Compound; Symmetry; Case; Theory; Result
TbMn4Al8; I4/mmm; -; DFT (r2SCAN); "largest sphere-integrated spin magnetic moment (4f moments omitted) 2.75 μ_B; relative energy of the lowest-lying non-altermagnetic spin structure (lowest altermagnet taken as zero) -66 meV per magnetic atom"
ZrNi4Sb; F-43m; +1.2% equibiaxial strain in (001); HSE03; net spin moment 0.20 μB/atom
Sr6Ni5O15; R-3; -; r2SCAN+U; K_0 113 GPa
Be2Al6O11; P21; -; hybrid DFT (HSE06); calculated energy band gap 7.07 eV
CaNi2(VO)2(PO4)4; Pmc21; -; r2SCAN+U; "magnitude of the Ni quadrupole coupling constant 28.6 MHz; maximum nickel nuclear quadrupole resonance (NQR) frequency 16.0 MHz"
Cu3TaTe3Se; R3m; -; DFT (r2SCAN); "volumetric mass density 6.76 g/cm³; E_hull (compound itself excluded from the hull) 2 meV per atom; E_coh 4.01 eV atom⁻¹"
YSc3O6; Ia-3; -; DFT (r2SCAN); "average linear thermal expansion coefficient at 100 K 1.9 10⁻⁶/K; average linear thermal expansion coefficient at 200 K 5.4 10⁻⁶/K; average linear thermal expansion coefficient at 300 K 7.1 10⁻⁶/K; average linear thermal expansion coefficient at 400 K 7.9 10⁻⁶/K; average linear thermal expansion coefficient at 500 K 8.3 10⁻⁶/K; average linear thermal expansion coefficient at 700 K 8.7 10⁻⁶/K"
Mg2IrGe; P63/mmc; -; DFT (r2SCAN); "ε″ (interband, 0.5 eV) 1.3; ε″ (interband, 0.75 eV) 2.6; ε″ (interband, 1 eV) 14; ε″ (interband, 1.25 eV) 18; ε″ (interband, 1.5 eV) 13; ε″ (interband, 2 eV) 14"